We ran r2SCAN on LiGeO2 (Pccn) and found that its V/N is 12.5 Å3/atom.
We ran r2SCAN+rVV10 on a cubic Yb (110)/cubic TbNiSb (110) junction (remark: this method failed a lab check: work of separation) and found that its work per unit area to separate the interface into two free surfaces is 1.78 J m⁻².
When MnPd6Sn (P4/mmm) is calculated with r2SCAN+SOC, the μ₀M_spin is 0.45 T.
When Ni2MnGe (P4/mmm) is calculated with r2SCAN+SOC, the mL(Ni) with spins along the a direction is 0.027 μ_B and the local orbital moment on Ni for spin quantisation along the c axis is 0.037 μ_B.
When Ta3Pd2PtIn3 (P-62m) is calculated with PBEsol, the V/N is 17.3 Å3/atom.
When ordered TiGa0.5Al1.5 (R-3m) is calculated with PBEsol, the lowest ω_opt(Γ) (< 0 if imaginary) is 74.09 cm^-1.
We ran r2SCAN on La3In7 (Cmmm) and found that its indium 5p occupation number per atom is 1.8 and its occupied In 5p band center relative to the Fermi level is -2.30 eV.
We ran r2SCAN on Mg3Au4Ga7 (C2/m) and found that its perceptual lightness L* is 89, its colour parameter a* is 0.00, its CIELAB b* is 0.00 and its metric chroma C*ab is 0.00.
We ran r2SCAN+SOC on Na2CdSi2S6 (Cc) and found that its energy separation of the spin-split valence bands is 4 meV, its coefficient α of the SOC-induced valence-band spin splitting is 0.06 eV Å and its spin splitting ΔCB is 0.00 meV.
We ran r2SCAN on CaZn2 (Imma) and found that its ħω_p is 4.7 eV, its square root of the mean-square Fermi velocity is 0.62 ×10⁶ m/s, its N(EF) for both spins is 0.45 per eV per atom, its electron–phonon coupling constant λ is 0.38, its λtr is 0.39 and its phonon energy at 50% of the integrated transport EPC strength λtr is 13 meV.
We ran r2SCAN with HSE06's shift on amorphous Ge35S50Te15 (remark: a learned potential made the glass; this method failed a lab check: Tauc gap, between like materials) and found that its calculated band gap energy by the Tauc method is 1.54 eV.
When a chemically disordered alloy of La0.125Y0.875VO3 (Pnma) is calculated with r2SCAN+U, the average sphere-integrated spin moment magnitude per V atom is 1.52 μ_B.
When Co2NbS3 (P21/m) is calculated with r2SCAN+rVV10, the calculated bandgap energy is 0.00 eV.
When the (001) surface plane of CuSeO3 (P-1) (outermost layer a half-occupied layer of Cu, subsurface SeO) is calculated with r2SCAN, the site-projected magnetic moment of the outermost Cu atoms is 0.62 μ_B.
We ran r2SCAN on Y3Pt4Ga2 (C2/m) and found that its average partial charge on yttrium by Bader partitioning is 1.81 e, its average partial charge on platinum by Bader partitioning is -1.49 e and its average partial charge on gallium by Bader partitioning is 0.26 e.
We ran r2SCAN+rVV10 shifted to the HSE06 gap on Na(NH3)2NH2 (C2221) and found that its threshold energy for direct absorption of 1 per micrometer is 4.13 eV, its calculated absorption onset relative to the band gap is 0.08 eV, its threshold energy for direct absorption of 10 per micrometer is 6.68 eV, its α_dir(589 nm) is 0.00 per μm and its photovoltaic efficiency limit of a 0.5 μm film from direct optical transitions is 0.0 %.
When NaLiAuF6 (P-31c) (on the lattice of NaLiCuF6) is calculated with PBEsol+U (remark: doubtful: the average over energy may be far from the value at the Fermi level itself, and can even change the other way), the density of electronic states g(E) within roughly 0.4 eV on either side of the Fermi level is 0.609 states/eV per atom.
When CaBiGaO4 (Cmcm) is calculated with r2SCAN, the Bi quadrupolar coupling magnitude is 305 MHz, the highest NQR transition frequency for Bi is 49.3 MHz, the EFG Vzz (Ga) is 9.08 ×10²¹ V/m², the asymmetry parameter of the electric field gradient at Ga is 0.38, the Ga quadrupolar coupling magnitude is 37.5 MHz and the highest NQR transition frequency for Ga is 19.2 MHz.
We ran r2SCAN on Y3FeAlS7 (P63) and found that its separation of the two highest valence bands in the VBM spin channel is 0.80 eV.
When Al2Si2O7 (C2/c) (temperature: 300) is calculated with Boltzmann equation in the hybrid HSE06, the HSE06-BTE ⟨κl⟩ at room temperature is 21.69 W m⁻¹ K⁻¹, the smallest eigenvalue of κ_lat (HSE06, phonon BTE, T = 300 K) is 20.47 W m⁻¹ K⁻¹, the ratio of κL along the most conductive direction to that along the least conductive at room temperature (Boltzmann transport, HSE06) is 1.15, the average fractional linewidth Γ/ω at room temperature from the HSE06 phonon BTE is 0.75 % and the wave-like tunneling fraction of κL at room temperature from the Boltzmann transport equation with HSE06 is 2.55 %.
When Co3Ni12Ga (Im-3m) is calculated with r2SCAN, the shear modulus μ is 97 GPa and the Young's modulus is 254 GPa.
We ran r2SCAN on Ag2IrO4 (C2/m) and found that its net spin magnetisation including spin-orbit coupling is 0.53 μB per formula unit.
We ran PBEsol+U on CoPd2F9 (C2) (remark: has imaginary modes; without LO-TO splitting) and found that its highest-frequency Γ mode without LO–TO splitting is 564 cm^-1.
We ran r2SCAN on the (210) surface plane of TiIrGe (Pnma) and found that its workfunction is 4.57 eV.